Calculations on Bi3AuO6 in P2/m with r2SCAN meta-GGA yield an electrons per atom (filled shells, O 2p) of 5.0 and a band centre from the valence band top (filled shells, O 2p) of -3.07 eV.
Calculations on La2Fe5Si4 in Fmmm with r2SCAN meta-GGA yield an electrons per atom (filled shells, Si 3p) of 3.1 and a band centre from the Fermi level (filled shells, Si 3p) of -3.31 eV.
With r2SCAN meta-GGA, we obtain for NpHfN2Te in P21/m an electrons per atom (filled shells, Np 6d) of 1.8, a band centre from the valence band top (filled shells, Np 6d) of -3.87 eV, an electrons per atom (filled shells, Np 5f) of 3.9, a band centre from the valence band top (filled shells, Np 5f) of -1.26 eV, an electrons per atom (filled shells, Hf 5d) of 2.1 and a band centre from the valence band top (filled shells, Hf 5d) of -3.85 eV.
Calculations on Li3Tl2 in R-3m with r2SCAN meta-GGA yield an electrons per atom (filled shells, Tl 6s) of 1.4, a band centre from the Fermi level (filled shells, Tl 6s) of -6.60 eV, an electrons per atom (filled shells, Tl 6p) of 2.5 and a band centre from the Fermi level (filled shells, Tl 6p) of -2.08 eV.
Calculations on Pd3AuSb8 in R-3 with r2SCAN meta-GGA yield an electrons per atom (filled shells, Sb 5p) of 3.3 and a band centre from the Fermi level (filled shells, Sb 5p) of -3.26 eV.
With r2SCAN meta-GGA, we obtain for RhAgZn4 in C2/m an electrons per atom (filled shells, Rh 4d) of 8.8, a band centre from the Fermi level (filled shells, Rh 4d) of -2.34 eV, an electrons per atom (filled shells, Ag 4d) of 9.9, a band centre from the Fermi level (filled shells, Ag 4d) of -5.53 eV, an electrons per atom (filled shells, Zn 3d) of 10 and a band centre from the Fermi level (filled shells, Zn 3d) of -7.66 eV.
Calculations on LaIrBr in P-3m1 with r2SCAN+rVV10 yield an electrons per atom (filled shells, Br 4p) of 5.3 and a band centre from the Fermi level (filled shells, Br 4p) of -4.26 eV.
With r2SCAN meta-GGA, we obtain for KRhHF6 in P1 an electrons per atom (filled shells, K 3p) of 6.0, a band centre from the valence band top (filled shells, K 3p) of -11.00 eV, an electrons per atom (filled shells, Rh 4d) of 6.7, a band centre from the valence band top (filled shells, Rh 4d) of -3.30 eV, an electrons per atom (filled shells, H 1s) of 0.3 and a band centre from the valence band top (filled shells, H 1s) of -8.60 eV.